compound	symmetry	method	remark	result
YTi2	R-3m, no. 166	optB86b-vdW	-	cell volume V (hexagonal axes) 188.9 Å³; number of atoms in the cell 9
Zr3Al3C5	P-6m2, no. 187	DFT (PBEsol)	-	cell volume V 132.1 Å³; number of formula units Z 1
BaMn2As2	I4/mmm, no. 139	MS2	-	cell volume V 224.8 Å³; number of atoms in the cell 10
RbBa2CrTe4Br	I4/mcm, no. 140	DFT (PBE)	-	cell volume V (Z = 4) 1376 Å³; volume per atom 38.23 Å³
LaSc2NbS6	C2/m, no. 12	r2SCAN+rVV10	-	cell volume V 833.6 Å³; number of formula units Z 4
CuScO2	P-6m2, no. 187	DFT (PBE)	-	cell volume V 49.94 Å³; number of formula units Z 1; volume per atom 12.49 Å³
antiperovskite Mn3GaC	Pm-3m, no. 221	DFT (r2SCAN)	doubtful	cell volume V (Z = 1) 62.66 Å³
RbK5As2	P3m1, no. 156	DFT (LDA)	-	cell volume V 275.8 Å³; number of formula units Z 1
Ca4AsBiO	I4mm	DFT (r2SCAN)	-	cell volume V 347.8 Å³; number of formula units Z 2
La9Co2Pb3	P-3m1, no. 164	DFT (r2SCAN)	-	cell volume V (Z = 1) 434.8 Å³; volume per atom 31.06 Å³
Fr2ZrTe3	Cmcm	r2SCAN+rVV10	-	cell volume V 1096 Å³; number of formula units Z 4
L10 CoPd	-	MEAM (force field)	-	cell volume V (2 atoms) 25.84 Å³
Cs2BeH4	C2/m, no. 12	r2SCAN+rVV10	-	cell volume V 537.6 Å³; number of formula units Z 4
Mg4Y3Cu2	C2/m, no. 12	DFT (r2SCAN)	-	cell volume V 426.8 Å³; number of formula units Z 2
RbCdCl3	Pnma, no. 62	r2SCAN+rVV10	-	cell volume V 531.4 Å³; number of formula units Z 4; volume per atom 26.57 Å³
Tl2HgSnTe4	I-42m	HSEsol	-	cell volume V 508.0 Å³; number of atoms in the cell 16